With r2SCAN meta-GGA, we obtain for AlCa2Ir2Mg in Ibam, No. 72 an average atomic basin volume of calcium from Bader analysis of 14.7 Å^3, an average atomic basin volume of magnesium from Bader analysis of 6.0 Å^3, an average atomic basin volume of iridium from Bader analysis of 40.9 Å^3 and an average atomic basin volume of aluminum from Bader analysis of 6.9 Å^3.

With r2SCAN meta-GGA, we obtain for La2Ir4Ga3Al in P-4m2 an average atomic basin volume of lanthanum from Bader analysis of 20.5 Å^3, an average atomic basin volume of iridium from Bader analysis of 25.1 Å^3, an average atomic basin volume of gallium from Bader analysis of 13.4 Å^3 and an average atomic basin volume of aluminum from Bader analysis of 7.3 Å^3.

Calculations on MnPSe3 in C2/m, No. 12 with r²SCAN+rVV10 yield an average atomic basin volume of manganese from Bader analysis of 12.6 Å^3, an average atomic basin volume of phosphorus from Bader analysis of 14.5 Å^3 and an average atomic basin volume of selenium from Bader analysis of 30.3 Å^3.

Calculations on HfK4Se4 in P42/nmc, No. 137 with r²SCAN+rVV10 yield an average atomic basin volume of potassium from Bader analysis of 23.5 Å^3, an average atomic basin volume of hafnium from Bader analysis of 15.4 Å^3 and an average atomic basin volume of selenium from Bader analysis of 48.9 Å^3.

Calculations on AgBr8K4Rb3 in C2/m, No. 12 with r²SCAN+rVV10 yield an average atomic basin volume of rubidium from Bader analysis of 28.2 Å^3, an average atomic basin volume of potassium from Bader analysis of 22.3 Å^3, an average atomic basin volume of silver from Bader analysis of 24.1 Å^3 and an average atomic basin volume of bromine from Bader analysis of 45.4 Å^3.

Calculations on NiAu6Zn2 in C2/m with r2SCAN meta-GGA yield an average atomic basin volume of nickel from Bader analysis of 11.6 Å^3, an average atomic basin volume of gold from Bader analysis of 18.3 Å^3 and an average atomic basin volume of zinc from Bader analysis of 11.1 Å^3.

Calculations on CaGaPdY in Amm2, No. 38 with r2SCAN meta-GGA yield an average atomic basin volume of calcium from Bader analysis of 14.6 Å^3, an average atomic basin volume of yttrium from Bader analysis of 18.4 Å^3, an average atomic basin volume of palladium from Bader analysis of 32.0 Å^3 and an average atomic basin volume of gallium from Bader analysis of 29.8 Å^3.

With r2SCAN meta-GGA, we obtain for O3PbTi in P21/c, No. 14 an average atomic basin volume of lead from Bader analysis of 21.9 Å^3, an average atomic basin volume of titanium from Bader analysis of 7.9 Å^3 and an average atomic basin volume of oxygen from Bader analysis of 15.9 Å^3.

With r²SCAN+U, we obtain for CuFe2Li3O6 in C2/m, No. 12 an average atomic basin volume of lithium from Bader analysis of 3.0 Å^3, an average atomic basin volume of copper from Bader analysis of 7.7 Å^3, an average atomic basin volume of iron from Bader analysis of 7.3 Å^3 and an average atomic basin volume of oxygen from Bader analysis of 12.7 Å^3.

Calculations on Al7Ca2Cu2Y in R-3m, No. 166 with r2SCAN meta-GGA yield an average atomic basin volume of calcium from Bader analysis of 14.2 Å^3, an average atomic basin volume of yttrium from Bader analysis of 16.9 Å^3, an average atomic basin volume of copper from Bader analysis of 22.5 Å^3 and an average atomic basin volume of aluminum from Bader analysis of 19.2 Å^3.

With r2SCAN meta-GGA, we obtain for NiPd2Zn3 in P4/mmm, No. 123 an average atomic basin volume of nickel from Bader analysis of 12.5 Å^3, an average atomic basin volume of palladium from Bader analysis of 16.4 Å^3 and an average atomic basin volume of zinc from Bader analysis of 11.2 Å^3.

With r²SCAN+rVV10, we obtain for K2PoCl6 in P21/c an average atomic basin volume of potassium from Bader analysis of 21.3 Å^3, an average atomic basin volume of polonium from Bader analysis of 18.3 Å^3 and an average atomic basin volume of chlorine from Bader analysis of 33.7 Å^3.

With r2SCAN meta-GGA, we obtain for AgHf4S8 in R-3m, No. 166 an average atomic basin volume of silver from Bader analysis of 19.3 Å^3, an average atomic basin volume of hafnium from Bader analysis of 12.3 Å^3 and an average atomic basin volume of sulfur from Bader analysis of 28.4 Å^3.

With r2SCAN meta-GGA, we obtain for Ag4SnF10 in I4/m an average atomic basin volume of silver from Bader analysis of 16.4 Å^3, an average atomic basin volume of tin from Bader analysis of 9.4 Å^3 and an average atomic basin volume of fluorine from Bader analysis of 12.4 Å^3.

With r2SCAN meta-GGA, we obtain for tetragonal YNbO4 in I41/a an average atomic basin volume of yttrium from Bader analysis of 11.8 Å^3, an average atomic basin volume of niobium from Bader analysis of 9.8 Å^3 and an average atomic basin volume of oxygen from Bader analysis of 13.2 Å^3.

Calculations on Mo5O8Sn in P21/c, No. 14 with r²SCAN+U yield an average atomic basin volume of tin from Bader analysis of 22.2 Å^3, an average atomic basin volume of molybdenum from Bader analysis of 12.6 Å^3 and an average atomic basin volume of oxygen from Bader analysis of 12.3 Å^3.